ZnLi<sub>2</sub>SiSe<sub>4</sub> (space group I-42m) was studied in r²SCAN+rVV10, where its E<sub>f</sub> equals -0.95 eV atom⁻¹.
ZnSrOS (space group R3m) was studied in rev-vdW-DF2, where its net magnetization equals 0.00 Bohr magnetons per atom.
Rh<sub>2</sub>Lu Laves phase was studied in SCAN, where its net magnetization equals 0.00 Bohr magnetons per atom.
ZnBaSi (space group P6<sub>3</sub>/mmc) was studied in r2SCAN, where its magnitude of C<sub>Q</sub>(Zn) equals 33.6 MHz, its highest pure quadrupole resonance frequency of zinc equals 10.1 MHz, its V<sub>zz</sub> at the Si nucleus equals -1.18 ×10²¹ V/m² and its asymmetry parameter η of the Si EFG tensor equals 0.00.
PbMg<sub>2</sub>GeAs<sub>4</sub> (space group I-4) was studied in MACE-MPA-0 (machine-learned potential), where its lowest zone-center optical phonon frequency (negative if imaginary) equals 45.29 cm⁻¹.
CaCu2In3 (space group Cmcm) was studied in r2SCAN, where its stiffness coefficient c<sub>44</sub> equals 37.4 GPa, its stiffness coefficient c<sub>55</sub> equals 35.7 GPa and its stiffness coefficient c<sub>66</sub> equals 28.6 GPa.
Within r2SCAN, Nb<sub>3</sub>ZrMg<sub>4</sub>N<sub>8</sub> (space group R-3m) is found to have a real permittivity ε′ at 633 nm of 3.6 and an Im(ε) at 633 nm of 0.46.
Within r²SCAN shifted to the HSE06 gap, Ag3PS3 (space group P21/c) is found to have a refractive index n (λ → ∞) of 2.68, a high-frequency dielectric constant of 7.19, a refractive index at 589 nm of 2.96, a long-wavelength Δn of 0.091, a 589 nm birefringence of 0.145 and a direct absorption edge (α = 1 μm⁻¹) of 2.59 eV.